DFT results

[r2SCAN with HSE06 band edges] film of Hf5Si3 on InGaP2(110) (remark: this method failed its lab check): Schottky barrier Φn = 0.90 eV, Schottky barrier Φp = 0.83 eV
[r2SCAN] YZrPd6 [P4/mmm]: rigidity modulus = 75 GPa, E-modulus = 194 GPa
[r2SCAN with spin–orbit coupling] CsBeScTe3 [Cmcm]: r2SCAN+SOC band gap = 1.00 eV
[r2SCAN with HSE06 band edges] gallium mononitride (GaN), tantalum at an interstitial site: (+/2+) CTL above the VBM = 2.85 eV, (+/2+) CTL below the CBM = 0.34 eV, (0/+) CTL above the VBM = 3.17 eV, (0/+) CTL below the CBM = 0.03 eV
[r2SCAN+rVV10 with HSE06 band edges] AgCuCdSnSe4 [I-4], interstitial H: (0/+) CTL above the VBM = 0.61 eV, (0/+) CTL below the CBM = 0.01 eV
[r2SCAN+rVV10] Mo(110)/ε-TaN-structured TaN(11−20): ideal work of separation = 3.65 J m⁻², work of adhesion (lesser of the work of separation and twice the metal surface energy) = 3.65 J m⁻², Young contact angle θY = 85.2 deg, separation between the metal and substrate slabs = 1.84 Å
[r2SCAN with HSE06 band edges] Rb2ZnH4 [Pnma], native hydrogen interstitial, chemical potentials set by the host's decomposition products (remark: further charges may be stable): midgap formation energy = 1.54 eV
[r2SCAN] Mg7Ga3 [C2/m]: worst-axis ρ0λ = 14.2 ×10⁻¹⁶ Ω m²
[r2SCAN] Sb3AsTe3 [R-3m]: mean atomic volume = 31.7 Å³ per atom
[r2SCAN+rVV10] C17H9ClN2O2 [P-1]: mean net atomic charge of C from Bader analysis = 0.26 e, mean net atomic charge of H from Bader analysis = 0.09 e, mean net atomic charge of O from Bader analysis = -1.21 e, mean net atomic charge of N from Bader analysis = -1.29 e, mean net atomic charge of Cl from Bader analysis = -0.25 e
[r2SCAN+rVV10 with HSE06 band edges] cubic SiC2N4(110)/cubic SiGe(110) stack: valence band offset Ev(SiC2N4) − Ev(SiGe) = -2.47 eV, conduction band offset Ec(SiC2N4) − Ec(SiGe) = 2.09 eV
[r2SCAN] BaMgInGe2 [I-4m2]: worst-axis ρ0λ = 42.3 ×10⁻¹⁶ Ω m²